formula, symmetry, theory, unit-cell volume [Å³], number of formula units Z, volume per atom [Å³]
Cu2HfAs2, P-3m1, MACE-MPA-0 (machine-learned potential), 86.05, 1, 17.21